Simulation summary

Within r²SCAN, NaLuPd6O8 [Pm-3] is found to have a volume of 12 Å³ per atom.
Within r2SCAN+U+rVV10, Tl3CrBrCl4 [C2/c] is found to have a density of 5.96 g/cm³ and an energy above competing phases of 48 meV/atom.
Within r2SCAN+rVV10, Al4CrO5(OH)5 [P21/m] is found to have a largest atomic moment of 2.39 μB, a magnetisation of 0.00 T and a lead of parallel spins over the best other order of -2 meV per magnetic atom.
NaAlSi [P4/nmm] (+2% (001) biaxial strain, out-of-plane dimension fixed) was studied in GGA-PBEsol (remark: doubtful), where its resistivity times mean free path, ρλ (along c) equals 1029 10⁻¹⁶ Ω m².
Within GGA-PBE, La3Zn11 [Immm] is found to have a net moment of 0.0 μB per atom.
Cs4CuCl5 [Amm2] was studied in r2SCAN+rVV10, where its density equals 4.04 g/cm³, its energy above competing phases equals 32 meV/atom and its cohesive energy equals 3.36 eV/atom.
Within a learned potential, Reuss's bound at 300 K, on a structure that the potential relaxed and DFT didn't, LuB2C2 [P4/mbm] is found to have a Reuss bulk modulus at 300 K by a learned potential of 166.3 GPa.
Within r2SCAN+D4, monoclinic As2Te3 is found to have a quadrupole resonance frequency of ⁷⁵As of 44.2 MHz.